{"compound": "C6H5N2Cl", "space_group": "P-1", "method": "r2SCAN+rVV10", "electron DOS effective mass [m_e]": 17, "effective density of states for electrons at room temperature [cm⁻³]": 1.8e+21, "energy distance from the lowest conduction band to the next [eV]": 0.00, "mh* [m_e]": 9.5, "valence-band density-of-states effective mass [m_e]": 12, "Nv at room temperature [cm⁻³]": 9.9e+20}
{"compound": "Zr6PdIn", "space_group": "Pm-3", "method": "r²SCAN", "remark": "metallic, and in good metals electrons carry most of the heat", "electronic thermal conductivity from the Wiedemann–Franz law at room temperature [W/mK]": 9.1, "B/G": 2.59, "longitudinal sound velocity [km s⁻¹]": 4.69, "S-wave velocity VS [km s⁻¹]": 2.37, "Debye sound velocity vD [km s⁻¹]": 2.65, "Debye temperature (ΘD) [K]": 285, "lower limit of lattice thermal conductivity [W/mK]": 0.68}
{"compound": "Au2RhBa5", "space_group": "C2/c", "method": "r²SCAN", "number of electrons in occupied 5p states per Ba atom": 6.0, "centroid of the occupied Ba 5p PDOS (EF = 0) [eV]": -14.18, "number of electrons in occupied 4d states per Rh atom": 9.1, "centroid of the occupied Rh 4d PDOS (EF = 0) [eV]": -1.73, "number of electrons in occupied 5d states per Au atom": 9.9, "centroid of the occupied Au 5d PDOS (EF = 0) [eV]": -4.57}
{"compound": "crystalline Ir3Ta on amorphous Al2O3", "method": "r2SCAN with HSE06 band edges", "remark": "a learned potential made the glass; doubtful", "Schottky barrier to the valence band [eV]": 3.804}
{"compound": "Zn4B6O12Te", "space_group": "I-43m", "method": "r²SCAN", "electron polaron coupling constant α": 1.51, "electron-polaron binding energy Eb [meV]": 122, "polaron effective mass m*p (electron) [m_e]": 0.58, "effective longitudinal optical phonon frequency [meV]": 79}
{"compound": "AlInS2", "space_group": "Pnma", "method": "GGA-PBEsol", "remark": "doubtful", "relative permittivity εr (electronic contribution, averaged over directions)": 9.357, "mean phonon thermal conductivity κph at a temperature of 300 K [W/mK]": 1.018, "average κL at room temperature (isotopically pure) [W/mK]": 1.021, "long-wavelength index of refraction (isotropic average)": 3.059}
{"compound": "CsSiH3", "space_group": "P2_1/m", "method": "GGA-PBEsol", "lowest zone-center optical phonon frequency (negative if imaginary) [cm⁻¹]": 34.33, "relative permittivity εr (electronic contribution, averaged over directions)": 3.828, "long-wavelength index of refraction (isotropic average)": 1.957}
{"compound": "Pt2Mg2Sr", "space_group": "I4/mmm", "method": "r²SCAN", "volume per atom [Å³ per atom]": 21.6}
{"compound": "Cd2MgS3", "space_group": "Imm2", "system": "Mg-site vacancy (VMg)", "method": "r2SCAN with HSE06 band edges", "remark": "further charges may be stable", "zero-phonon energy for electron capture at a centre of charge -1 [eV]": 1.19, "Franck-Condon shift dFC for capture of an electron by a center of charge -1 [eV]": 0.61, "mean phonon energy ħω for electron capture at q = -1 [meV]": 23, "lower limit on the Huang–Rhys factor for electron capture by a center of charge -1": 26.0, "classical barrier for nonradiative electron capture in the -1 charge state [eV]": 0.14, "PL band maximum ħω_max for radiative capture of a CBM electron in charge state -1 [eV]": 0.58}
{"compound": "NaPrSe2O8", "space_group": "P-1", "system": "T/K = 300", "method": "r²SCAN", "phononic part of the thermal conductivity [W/mK]": 1.2, "phonon thermal conductivity of the isotopically pure crystal [W/mK]": 1.2, "phonon thermal conductivity κph in grains of size 100 nm [W/mK]": 1.1, "lattice thermal diffusivity αL [mm²/s]": 0.57, "CV [MJ/(m³ K)]": 2.17, "anharmonic linewidth/frequency (heat-capacity-weighted, %)": 5.4}
{"compound": "GaSe2", "space_group": "P-1", "method": "HSE", "theoretical monolayer band gap [eV]": 1.73}
{"compound": "TiAu2Cs2Te4", "space_group": "C222", "method": "r2SCAN+rVV10", "rms displacement of Ti along the a axis at 298 K [angstrom]": 0.105, "square root of the b-axis mean-square displacement of Ti at 298 K [angstrom]": 0.110, "u_rms,∥c(Ti, 298 K) [angstrom]": 0.105, "rms displacement of Te along the a axis at 298 K [angstrom]": 0.124, "square root of the b-axis mean-square displacement of Te at 298 K [angstrom]": 0.131, "u_rms,∥c(Te, 298 K) [angstrom]": 0.125}
{"compound": "ZrTi2Pd9", "space_group": "P4/mmm", "method": "r²SCAN", "average QTAIM atomic volume of Zr [Å3]": 12.3, "average QTAIM atomic volume of Ti [Å3]": 9.7, "average QTAIM atomic volume of Pd [Å3]": 16.7}
{"compound": "Zn2La2Si", "space_group": "C2/m", "method": "r²SCAN", "modulus of elasticity in shear [GPa]": 32.2, "elastic modulus [GPa]": 79.6, "Poisson's ratio ν": 0.24, "crystallographic density Dx [g/cc]": 5.91, "bulk modulus B [GPa]": 46.7, "elastic anisotropy index Aᵁ": 0.61}
{"compound": "BiKS2", "space_group": "R-3m", "system": "F-for-S substitution (FS), in the growth limit that most favours this defect", "method": "r2SCAN+rVV10 with HSE06 band edges", "defect formation energy ΔHD,q (q = +1, EF = EV) [eV]": -0.81, "defect formation energy ΔHD,q (q = -1, EF = EV) [eV]": 3.15}
{"compound": "Na2SiO2(OH)2·4H2O", "space_group": "P-1", "system": "holes", "method": "HSE06 + SOC", "remark": "The holes are so heavy that they may hop rather than move in bands, which the calculation assumes", "Seebeck coefficient at 600 K and a carrier concentration of 1e+18 cm⁻³ [μV/K]": 820, "Seebeck coefficient at 600 K and a carrier concentration of 1e+19 cm⁻³ [μV/K]": 622, "Seebeck coefficient at 600 K and a carrier concentration of 1e+20 cm⁻³ [μV/K]": 423, "Seebeck coefficient at 600 K and a carrier concentration of 1e+21 cm⁻³ [μV/K]": 223}